First-principles data

Rh4Ni (space group Immm)
functional: DFT (r2SCAN)
magnetic moment: 1.9 μB per formula unit

NbTi14AlN16Br15Cl (space group P4mm)
functional: r2SCAN+rVV10
magnetic moment: 0.00 μB per formula unit

VTiS2Te2 (space group P-6m2)
functional: vdW-DF-C09
remark: another spin order may be lower
magnetic moment: 0.81 μB per formula unit

W3O8 (space group Cmmm)
functional: DFT (r2SCAN)
remark: the magnetic order is undecided
magnetic moment: 1.06 μB per formula unit

MoBaPO6 (space group P-31c)
functional: hybrid DFT (HSE06)
remark: another spin order may be lower
magnetic moment: 1.00 μB per formula unit

IrY2LaO7 (space group Cmcm)
functional: r2SCAN-L
remark: another spin order may be lower
magnetic moment: 2.00 μB per formula unit

TiNiGe (space group Pnma)
functional: DFT (PBE)
magnetic moment: 0.00 μB per formula unit

Pt6Ag3Ni2Co (space group Pm)
functional: DFT (PBEsol)
remark: another spin order may be lower
magnetic moment: 3.79 μB per formula unit

Ni4FeMn (space group Pmmm)
functional: DFT (r2SCAN)
remark: another spin order may be lower
magnetic moment: 8.65 μB per formula unit

AlZn3Cd2Rh3Ni2 (space group I4mm)
functional: DFT (r2SCAN)
magnetic moment: 0.00 μB per formula unit

OsThSi (space group P4/nmm)
functional: DFT (r2SCAN)
magnetic moment: 0.22 μB per formula unit

Sn4MoS10 (space group C2/m)
functional: r2SCAN+rVV10
remark: another spin order may be lower
magnetic moment: 2.00 μB per formula unit

RuAgOS (space group R3m)
functional: DFT (r2SCAN)
remark: another spin order may be lower
magnetic moment: 1.02 μB per formula unit

Al4CdAs4S (space group Cm)
functional: DFT (r2SCAN)
magnetic moment: 0.00 μB per formula unit

Be4Rh4La (space group P42/n)
functional: DFT (r2SCAN)
magnetic moment: 0.00 μB per formula unit

FeCaOSe (space group P21)
functional: PBE0
magnetic moment: 0.00 μB per formula unit

Ti6N7 (space group Cm)
functional: revTPSS
magnetic moment: 0.00 μB per formula unit

CrLiNa2O3 (space group P42/mnm)
functional: PBE+U
magnetic moment: 0.00 μB per formula unit

Fe2P (space group I4/mcm)
functional: DFT (PBEsol)
remark: another spin order may be lower
magnetic moment: 2.79 μB per formula unit

RhCoCdO4 (space group Pnma)
functional: DFT (r2SCAN)
magnetic moment: 0.00 μB per formula unit

Be4Hg3Te7 (space group C2)
functional: DFT (r2SCAN)
magnetic moment: 0.00 μB per formula unit

FeCo2Ga (space group Fm-3m)
functional: SOGGA
magnetic moment: 4.99 μB per formula unit

TiRbF4 (space group P4/mbm)
functional: r2SCAN+U
magnetic moment: 0.00 μB per formula unit

Al3Ti2Zr3 (space group P63/mcm)
functional: DFT (r2SCAN)
magnetic moment: 0.00 μB per formula unit